DFT results

With r2SCAN+U, we obtain for Ag₃FeO₄ in I4̄2m a hyperbolic spectral bandwidth Δ(ħω) of 0.00 eV and an interband ε2 averaged over 800–2500 nm of 12. With DFT (r2SCAN), we obtain for Mg₃Au₄Zn₂ in C2/m a hyperbolic spectral bandwidth Δ(ħω) of 0.00 eV and an interband ε2 averaged over 800–2500 nm of 45. Calculations on CaAu₂In₂ in P2₁/m with DFT (r2SCAN) yield a hyperbolic spectral bandwidth Δ(ħω) of 0.00 eV and an interband ε2 averaged over 800–2500 nm of 43. With DFT (r2SCAN), we obtain for Ba₂Au₅Ga₅ in Amm2 a hyperbolic spectral bandwidth Δ(ħω) of 0.00 eV and an interband ε2 averaged over 800–2500 nm of 40. Calculations on CaIrPd in Imma with DFT (r2SCAN) yield a hyperbolic spectral bandwidth Δ(ħω) of 0.00 eV and an interband ε2 averaged over 800–2500 nm of 39. Calculations on CaInGaBi in Pmmm with r2SCAN+rVV10 yield a hyperbolic spectral bandwidth Δ(ħω) of 0.00 eV and an interband ε2 averaged over 800–2500 nm of 53. Calculations on Mg₂IrPd in P4/mmm with DFT (r2SCAN) yield a hyperbolic spectral bandwidth Δ(ħω) of 0.00 eV and an interband ε2 averaged over 800–2500 nm of 25. Calculations on Mg5Ni2Ga12 in Cmmm with DFT (r2SCAN) yield a hyperbolic spectral bandwidth Δ(ħω) of 0.00 eV and an interband ε2 averaged over 800–2500 nm of 66. Calculations on Hf₂TiGa in P4/mmm with DFT (r2SCAN) yield a hyperbolic spectral bandwidth Δ(ħω) of 0.00 eV and an interband ε2 averaged over 800–2500 nm of 51. With DFT (r2SCAN), we obtain for Au₂InGa₂ in P2₁/m a hyperbolic spectral bandwidth Δ(ħω) of 0.00 eV and an interband ε2 averaged over 800–2500 nm of 59. Calculations on La2Rh3PdSn2 in P3m1 with DFT (r2SCAN) yield a hyperbolic spectral bandwidth Δ(ħω) of 0.00 eV and an interband ε2 averaged over 800–2500 nm of 26. Calculations on V₄BC₂ in Cmcm with DFT (r2SCAN) yield a hyperbolic spectral bandwidth Δ(ħω) of 0.00 eV and an interband ε2 averaged over 800–2500 nm of 49. With DFT (r2SCAN), we obtain for PrPd₂Si₂ in I4/mmm a hyperbolic spectral bandwidth Δ(ħω) of 0.00 eV and an interband ε2 averaged over 800–2500 nm of 26. With DFT (r2SCAN), we obtain for La₂Cu₂Zn₁₅ in R3̄m a hyperbolic spectral bandwidth Δ(ħω) of 0.00 eV and an interband ε2 averaged over 800–2500 nm of 52. With DFT (r2SCAN), we obtain for ScMnAl5 in P4/mmm a hyperbolic spectral bandwidth Δ(ħω) of 0.00 eV and an interband ε2 averaged over 800–2500 nm of 41. With DFT (r2SCAN), we obtain for La₅Ni₆ in Cmmm a hyperbolic spectral bandwidth Δ(ħω) of 0.00 eV and an interband ε2 averaged over 800–2500 nm of 35.